Within rSCAN, Pd2Au [Immm] is found to have a unit cell volume of 94.62 Å³ and a number of atoms in the cell of 6. Within LDA, AuCuY [I4mm, No. 107] is found to have a unit cell volume (Z = 2) of 108.9 Å³. H$_{6}$Mg$_{2}$Ni [Fm$\bar{3}$m, No. 225] was studied in r2SCAN, where its volume of the conventional unit cell equals 256.7 Å³ and its number of formula units Z equals 4. Within vdW-DF3-opt1, CaClI [C2/m, No. 12] is found to have a unit cell volume of 794.0 Å³, a number of formula units Z of 8 and a volume per atom of 33.08 Å³. BaBiO3 [P-1] was studied in PBEsol, where its cell volume equals 668.8 Å³ and its number of formula units Z equals 8. O$_{4}$SnZr [I4$_{1}$/amd, No. 141] was studied in rigid-ion Morse (force field), where its unit cell volume equals 323.2 Å³, its number of atoms in the cell equals 24 and its volume per atom equals 13.47 Å³. Within r2SCAN, O3-NaO$_{2}$Ti [R$\bar{3}$m, No. 166] is found to have a cell volume V (hexagonal axes, 12 atoms) of 127.4 Å³. Within HSE06, Li6AsSb [P-6m2] is found to have a volume of the unit cell (8 atoms) of 141.1 Å³. Within PBEsol, rock-salt CaO [Fm-3m] is found to have a cell volume (8 atoms) of 108.4 Å³. Within HSE06, SiC [I4cm] is found to have a unit cell volume of 184.2 Å³ and a number of formula units Z of 8. Ga3AsSb2 [Imm2] was studied in PET-MAD-S 1.6+D3(BJ) (machine-learned potential), where its cell volume equals 315.5 Å³ and its number of atoms in the cell equals 12. C$_{3}$Si$_{4}$Sn [Pm, No. 6] was studied in PET-MAD-S 1.6 (machine-learned potential), where its cell volume (8 atoms) equals 107.4 Å³.